Computed values

compound & symmetry & system & theory & remark & result \\
\hline
trigonal Rb$_{2}$Pb$_{2}$AsP & #156 & - & r2SCAN+rVV10 & - & formation energy from the elements -0.4 eV/atom \\
monoclinic YNi$_{3}$ZnAl & #10 & - & DFT-r2SCAN & - & shear modulus 64.9 GPa; modulus of elasticity in tension 168 GPa; Poisson's ratio 0.29; mass density 6.81 g/cm3; bulk modulus of elasticity 134 GPa; universal elastic anisotropy (A$_{U}$) 0.11 \\
tetragonal AgCuAl$_{2}$Te$_{4}$ & #82 & fluorine replacing tellurium & r2SCAN+rVV10 with HSE06 band edges & - & ZPL of the conduction-band-to-defect transition (initial charge state 0) 1.22 eV; reorganisation energy λ for electron capture by a centre of charge 0 1.11 eV \\
P42/mnm V8N(110) on I-42d AgAlSe2(101) & - & - & r2SCAN+rVV10 & this method failed a lab check: work of separation & interfacial work of separation 2.66 J/m^2 \\